Compound; Symmetry; Case; Functional; Remark; Result
yttrium aluminum garnet (Y3Al5O12); -; -; PBE+D3; -; highest Γ-point phonon frequency including LO-TO splitting 847 cm-1
C10H8CdCl2N2; C2/c; -; r2SCAN+rVV10; -; bulk modulus B 16 GPa
GaAl4N2P3; I-4m2; -; rSCAN; doubtful: the gap is so narrow that the bands may be inverted; electron band mass 0.14 m0
fluorite-type NiSi2(111) deposited on orthorhombic SrZnO2(001); -; -; r2SCAN+rVV10 with HSE06 band edges; this method failed a lab check: a barrier's change between two metals on one substrate; "n-type Schottky barrier -0.05 eV; p-type Schottky barrier 3.91 eV"
amorphous Nb0.8Si0.2O2.4 on Si; -; -; dielectric-dependent PBE0; "a learned potential made the glass; this method failed its lab check"; theoretical band gap of the dielectric 5.695 eV
Mg4AuTl; I422; -; HSE06 hybrid DFT; -; lowest zone-centre optic mode frequency (negative when imaginary) 50.17 cm-1
C18H13N3O3; P-1; -; r2SCAN+rVV10 shifted to the HSE06 gap; -; "refractive index in the long-wavelength limit 2.13; ε∞ 4.55; Δn (long-wavelength limit) 1.120; Δn(589 nm) 4.095; direct absorption edge (α = 1 μm⁻¹) 1.94 eV"
LuCmSe3; Cmcm; -; r2SCAN+rVV10; -; "number of 4p electrons per selenium atom in filled states 4.6; barycentre of the filled part of the Se 4p band referenced to the valence band edge Ev -2.53 eV"
Y5InSe4; I4/m; -; r2SCAN+rVV10; -; "unscreened intraband plasma energy 3.62 eV; smallest principal Drude plasma energy ħω_p 3.42 eV; solar-weighted absorptance of an optically thick sample 55 %; T_vis of a 10 nm film 44 %; ⟨ε2^inter⟩ (800–2500 nm) 15"
YAlB4; Cmmm; (001) slab; r2SCAN meta-GGA; -; WF 3.14 eV
Cs3Mo4O4(PO4)3; P1; -; r2SCAN+U; -; electron band mass 9.60 m0
Ti2AgCu3; P3m1; (11-20) slab, slab thickness = 8.1 Å; vdW-DF2; -; electronic DOS in a window of about ±0.2 eV centered on the Fermi energy 0.884 states/eV per atom
NiCuZn2; P4/mmm; -; r2SCAN meta-GGA; -; "small-sphere absorption in water over the 400–700 nm range 19 μm²/μm³; small-sphere absorption in water over the 700–1350 nm range 6.5 μm²/μm³"
Li4RuPdGa2; P-4m2; -; r2SCAN meta-GGA; -; "absorptive part of the interband relative permittivity at 3 eV 8.2; absorptive part of the interband relative permittivity at 5 eV 2.5"
CaPt5As; R-3; -; r2SCAN meta-GGA; -; "ωp 2.22 eV; RMS Fermi velocity 2.39 ×10⁵ m/s; ρ0λ product 27.1 ×10⁻¹⁶ Ω m²; minimum plasma frequency 2.16 eV; maximum plasma frequency 2.34 eV; ρλ along the most favorable axis 23.5 ×10⁻¹⁶ Ω m²"
Ru2Si/Si(110) stack, with In segregated at the interface; -; -; r2SCAN with HSE06 band edges; this method failed its lab check; "n-type Schottky barrier 0.55 eV; p-type Schottky barrier 0.57 eV"
Sr2Mn2P2NH; Cmcm; -; r2SCAN meta-GGA; -; bulk modulus B 59 GPa
La6Ir2Pt; P-31m; -; r2SCAN meta-GGA; -; "NN La–Ir separation 2.88 Å; NN La–Pt separation 3.00 Å"
SnV6O12; R-3; -; r2SCAN+U; -; average volume per atom 10.1 A^3/atom
Ni5SbTe2; I4/mmm; -; r2SCAN+rVV10; -; "small-sphere absorption in water over the 400–700 nm range 26 μm²/μm³; small-sphere absorption in water over the 700–1350 nm range 4.8 μm²/μm³"
Mn4PdAl5; P4/mmm; -; MVS; -; total magnetic moment per atom 1.15 μ_B/atom
Sc5Ir2; C2/c; -; r2SCAN meta-GGA; -; "DOS at EF with SOC 0.84 per eV per atom; E_coh (SOC) 5.43 eV per atom"
BaZnAsF; P4/nmm; -; HSE06+SOC; -; "relaxation-time-normalized electrical conductivity of the undoped crystal parallel to the a axis at 600 K 0.0014 ×10¹⁸ per Ω m s; relaxation-time-normalized electrical conductivity of the undoped crystal parallel to the a axis at 900 K 0.046 ×10¹⁸ per Ω m s; undoped electrical conductivity over relaxation time along the c axis at 600 K 4.9e-05 ×10¹⁸ per Ω m s; undoped electrical conductivity over relaxation time along the c axis at 900 K 0.0013 ×10¹⁸ per Ω m s"
Y2ZrAg3; P-3m1; -; HSE06 hybrid DFT; -; formation energy per atom -0.15 eV per atom
K3Ir2O6; R-3; -; r2SCAN meta-GGA; -; elastic constant C15 -0.9 GPa
Al6P3AsSb2; P3m1; -0.5% [0001] uniaxial strain; PET-MAD-S 1.6 (machine-learned potential); -; "κl,avg (300 K) 24.72 W/m-K; lattice contribution to the thermal conductivity normal to the c axis at room temperature 31.41 W/m-K; phonon thermal conductivity along the c-axis at room temperature 11.36 W/m-K; κl,avg (300 K, no isotope scattering) 24.89 W/m-K"
wurtzite BP; P63mc; -; HSE06+SOC; -; "relaxation-time-normalized electrical conductivity of the undoped crystal parallel to the a axis at 900 K 0.00018 ×10¹⁸ per Ω m s; undoped electrical conductivity over relaxation time along the c axis at 900 K 0.00017 ×10¹⁸ per Ω m s"
Ni2GeSi; Pmn21; -; r2SCAN meta-GGA; -; "Ni 3d projected DOS at the Fermi level (states/eV per Ni atom) 0.27; Ge 4s projected DOS at the Fermi level (states/eV per Ge atom) 0.054; Ge 4p projected DOS at the Fermi level (states/eV per Ge atom) 0.20; Si 3p projected DOS at the Fermi level (states/eV per Si atom) 0.17"
Mn3Pt12In; P4/mmm; -; r2SCAN+SOC; -; spin magnetisation 0.67 T
WMoRuCu; Pmm2; -; HSE06 hybrid DFT; -; theoretical bandgap energy 0.00 eV
IrPtAl2; Pmmm; -; r2SCAN meta-GGA; -; average volume per atom 13.9 A^3/atom
La2SnO2S3; Pnma; -; r2SCAN meta-GGA; -; "elastic constant C44 32.9 GPa; elastic constant C55 34.6 GPa; elastic constant C66 37.7 GPa"